DFT results

Calculations on Pt2CuAl (space group P4/mmm) with MACE-MPA-0 (machine-learned potential) yield a unit-cell volume (4 atoms) of 56.36 Å³ and a volume per atom of 14.09 Å³.
Calculations on Pb2 Pd1 (space group I4/mcm) with PET-OMAD-S (machine-learned potential) yield a unit-cell volume (12 atoms) of 275.4 Å³.
With PET-MAD-S 1.6 (machine-learned potential), we obtain for chalcopyrite-type ZnSnSb2 a unit-cell volume of 503.0 Å³ and a number of atoms in the cell of 16.
Calculations on Ag1 In1 Pb2 (space group P-6m2) with PBEsol yield a unit-cell volume of 217.3 Å³ and a number of formula units Z of 2.
With PBE, we obtain for C2 Nb1 Ta1 (space group P-6m2) a unit-cell volume (4 atoms) of 52.76 Å³.
Calculations on Bi2As2Se3O4 (space group Amm2) with r2SCAN yield a unit-cell volume (Z = 2) of 408.8 Å³ and a volume per atom of 18.58 Å³.
With PBEsol, we obtain for Ba1 Br1 I1 (space group P4/nmm) a unit-cell volume of 220.2 Å³ and a number of formula units Z of 2.
Calculations on C1 N1 Sb2 Sc4 (space group P-3m1) with r2SCAN yield a unit-cell volume (8 atoms) of 139.4 Å³.